Calculated properties

aluminum nitride (0001)/Be$_5$Au interface | r²SCAN with HSE06 band edges (remark: this method failed its lab check) | electron Schottky barrier 2.95 eV | hole Schottky barrier 2.66 eV
aluminum antimonide (001)/trimolybdenum silicide interface | r²SCAN with HSE06 band edges (remark: this method failed a lab check: a barrier's change between two contacts on one III–V crystal; this method failed a lab check: a barrier's change between two nitrides or other such compounds on Si or Ge) | electron Schottky barrier 0.92 eV | hole Schottky barrier 0.65 eV
silicon (001)/tantalum disilicide interface, with segregated Sr | r²SCAN with HSE06 band edges (remark: this method failed its lab check) | electron Schottky barrier 0.21 eV | hole Schottky barrier 0.91 eV
AlGaN$_2$ (000$\bar{1}$)/RuSb interface | r²SCAN with HSE06 band edges (remark: this method failed its lab check) | electron Schottky barrier 2.64 eV | hole Schottky barrier 1.55 eV
copper (001) in contact with tellurium dioxide (101) (paratellurite structure) | r²SCAN+rVV10 with HSE06 band edges | electron Schottky barrier 1.57 eV
monolayer phosphorene on Sc(0001) | r²SCAN+rVV10 with HSE06 band edges (remark: the sheet didn't stay whole; this method failed a lab check: a barrier's change between two contacts, against spectra) | electron Schottky barrier 0.636 eV | hole Schottky barrier 0.881 eV